Simulation summary

PBE run on Cd₂SnTe₃ [I4/mmm, tetragonal] finished: unit cell volume = 356.4 Å³, number of atoms in the cell = 12
PBE run on C40 VSi₂ [P6₂22, hexagonal] finished: unit cell volume (9 atoms) = 114.9 Å³, volume per atom = 12.77 Å³
r2SCAN run on AlB₂N₃ [Imm2, orthorhombic] finished: volume of the unit cell (Z = 2) = 87.18 Å³
r²SCAN+rVV10 run on Be₃GeTe₅ [P1, triclinic] finished: unit cell volume = 231.5 Å³, number of atoms in the cell = 9
r2SCAN run on PbCsI₃ [Cmcm, orthorhombic] finished: cell volume V = 940.3 Å³, number of atoms in the cell = 20
vdW-DF-cx run on CoMgO₂ [P3m1, trigonal] (remark: not the ground state) finished: volume of the conventional unit cell (4 atoms) = 47.21 Å³, volume per atom = 11.80 Å³
PBEsol run on ReRa₂AgS₄O₂ [I4/mmm, tetragonal] finished: unit cell volume (Z = 2) = 427.3 Å³, volume per atom = 21.36 Å³
r2SCAN run on SiSe₂ [I4̄2d, tetragonal] finished: conventional cell volume = 317.1 Å³, number of formula units Z = 4